Sc3NbP2 in Pmc2_1 by DFT (r2SCAN) → total magnetic moment per formula unit 0.07 μB
Sc3MoAl3Ge2 in P-62m by DFT-PBEsol → magnetic moment per formula unit 0.00 μB